Simulation summary

crystal & space group & system & functional & remark & max. power factor/τ (T = 300 K) [×10¹⁰ W/(m K² s)] & max. power factor/τ (T = 600 K) [×10¹⁰ W/(m K² s)] & max. power factor/τ (T = 900 K) [×10¹⁰ W/(m K² s)] \\
\hline
monoclinic Li$_2$PtO$_3$ & C2/m & holes & r²SCAN with spin–orbit coupling & The holes are so heavy that they may hop rather than move in bands, which the calculation assumes & 21 & 20 & 17 \\
zinc blende CdSe & F$\bar{4}$3m & electrons & r²SCAN with spin–orbit coupling & - & 1.2 & 3.3 & 6.0 \\
cubic Ca$_6$TiO$_8$ & Fm$\bar{3}$m & electrons & r²SCAN with spin–orbit coupling & - & 14 & 26 & 26 \\
alpha-Ca(BH$_4$)$_2$ & Fddd & holes & r²SCAN with spin–orbit coupling & - & 15 & 33 & 41 \\